First-principles data

HgZn3SSe3 [#156]
functional: r2SCAN
cell volume: 187.7 Å³
number of formula units Z: 1

AgGaTeS [I212121]
functional: r²SCAN+rVV10
unit cell volume: 403.8 Å³
number of formula units Z: 4

As2Te2S [#160]
functional: PBE+D3(BJ)
unit cell volume (hexagonal axes): 360.9 Å³
number of atoms in the cell: 15
volume per atom: 24.06 Å³

In4Sb [#164]
functional: PBEsol
remark: doubtful: differences from other cells or methods may come from unequal k-meshes, smearings or other settings
conventional cell volume (5 atoms): 130.0 Å³
volume per atom: 25.99 Å³

Al5NP2As2 [#160]
functional: r2SCAN
volume of the unit cell (hexagonal axes, Z = 3): 577.0 Å³

Ni6TiGe4 [#187]
functional: HSE06
conventional cell volume: 139.1 Å³
number of atoms in the cell: 11
volume per atom: 12.65 Å³

Rb2OsO2F4 [#12]
functional: r²SCAN+D3(BJ)-ATM
volume of the unit cell (18 atoms): 290.1 Å³

L10 AuCu
functional: EAM (force field)
volume of the unit cell (Z = 1): 28.22 Å³

LiZnI5 [#8]
functional: r2SCAN
unit cell volume: 612.2 Å³
number of atoms in the cell: 14

Y2Ir6B [Fm-3m]
functional: r2SCAN
unit cell volume: 551.9 Å³
number of formula units Z: 4

Ti4C3 [C2/m]
functional: PBEsol
unit-cell volume (Z = 2): 157.5 Å³

Hf2Zr8ZnSb5 [#97]
functional: PBEsol
cell volume: 669.4 Å³
number of formula units Z: 2